| crystal | symmetry | method | result |
|---|---|---|---|
| rhombohedral K2PbZr3O8 | R3m | r²SCAN | unit cell volume (hexagonal axes) 709.4 Å³; number of atoms in the cell 42 |
| In2Al2AsBi3 | P-4m2 | PBEsol | unit cell volume 257.5 Å³; number of formula units Z 1; volume per atom 32.19 Å³ |
| hexagonal MgTiAu2Si2 | P-6m2 | MACE-MPA-0 (machine-learned potential) | unit cell volume 101.4 Å³; number of formula units Z 1 |
| monoclinic LaMg3Ni2 | C2/m | r²SCAN | unit cell volume (24 atoms) 485.8 Å³ |
| cubic Ba3MgO | Pm-3m | r²SCAN+D3(BJ) | unit cell volume 174.6 Å³; number of formula units Z 1 |
| cubic IrGa2 | Fm-3m | PET-OMAD-S (machine-learned potential) | unit cell volume 203.6 Å³; number of formula units Z 4 |
| tetragonal Ga4GeSb2Se | I-42m | r²SCAN+rVV10+SOC | unit cell volume 415.7 Å³; number of atoms in the cell 16 |
| TaW3Mo4 | Immm | r²SCAN | unit cell volume 256.0 Å³; number of atoms in the cell 16 |
| tetragonal RuCuNb2 | P4/mmm | PBEsol | unit cell volume (4 atoms) 60.57 Å³; volume per atom 15.14 Å³ |
| monoclinic MgSnO2(OH)2 | P21 | r²SCAN+rVV10 | unit cell volume 141.9 Å³; number of atoms in the cell 16; volume per atom 8.870 Å³ |
| Zr10Al3Sn3 | P-62m | SevenNet-0 (machine-learned potential) | unit cell volume 355.1 Å³; number of atoms in the cell 16 |
| tetragonal La2AsN | P4/mmm | PBEsol+D3(BJ) | unit cell volume (Z = 1) 92.24 Å³ |